Calculated properties

[BEEF-vdW] Pt5CoAl4 (P4/mmm) (remark: doubtful: it relaxed to a cell whose proportions differ from the given one's by over 8%): volume of the unit cell = 146.4 Å³, number of formula units Z = 1
[GGA-PBE] MnCuZn2 (P4/mmm): unit cell volume = 52.86 Å³, number of formula units Z = 1
[r2SCAN+rVV10] HfTa2Sb (P4_2/mmc): volume of the unit cell = 151.8 Å³, number of formula units Z = 2
[GGA-PBE] zinc-blende CuCl: conventional cell volume (8 atoms) = 159.7 Å³
[r2SCAN+rVV10] Li2Sn2S3 (C2/m): unit cell volume = 298.2 Å³, number of atoms in the cell = 14
[PET-OMat-S (machine-learned potential)] Ga2AlN3 (C222): volume of the unit cell (Z = 4) = 273.0 Å³, volume per atom = 11.37 Å³
[r²SCAN] Mn3TiN3 (P2/m): cell volume = 147.1 Å³, number of atoms in the cell = 14
[rVV10] PdTe2Br6 (P-1): unit-cell volume (Z = 1) = 298.9 Å³, volume per atom = 33.21 Å³